formula	space group	system	method	calculated band gap [eV]	experimental value
Se	C222₁	-0.5% [100] uniaxial strain	rev-vdW-DF2	0.72	unstrained Se (P3121): band gap = 1.8 eV (0 K)
Sr6GaN5	P63/mcm	-	an optimally tuned hybrid with spin-orbit coupling	1.34	-
C₂HgN₂Se₂	P2₁/c	-	RS-DDH+SOC	3.82	-
Mg₄CuSe₅	Immm	-	r2SCAN meta-GGA	0.00	-
Cs2MnNp2Se6	C2/m	-	HSE06 hybrid DFT	1.85	-
ordered AgBr₀.₅Cl₀.₅	Cmmm	in the unit cell of Na₂BrCl	HSE06 hybrid DFT	2.75	-
ScPt5Si	P4/mmm	-	GGA-PBEsol	0.00	-
CsVO3	Pbcm	-	HSE06+D3	4.87	optical gap = 3.4 eV (approximate absorption edge)
ordered Zr₀.₅Ti₀.₅Se₂	P2/m	under biaxial strain of -3% in the (001) plane, other dimensions fixed	HSE06+D3(BJ)	0.00	-
RbV2O4(IO3)3	Ima2	-	HSE06 hybrid DFT	2.72	-
YHf3Rh4	R-3m	-	r2SCAN meta-GGA	0.00	-
HfAgIn	Cmcm	-	r2SCAN meta-GGA	0.00	-
Cd₃ZnSTe₃	R3m	-	B1WC	1.10	-
Ni8Ge	I4/mmm	-	r2SCAN meta-GGA	0.00	-
Cs3PaU2Se6	C2/m	-	HSE06 hybrid DFT	0.00	-
W₂RuIr₄Cu(11-20) surface	P3m1	d_slab = 4.1 Å	HSE06 hybrid DFT	0.00	-